First-principles data

crystal, symmetry, theory, unit-cell volume (20 atoms) [Å³], volume per atom [Å³]
CoSm2Ge2, "C2/m, No. 12", PBE, 420.0, 21.00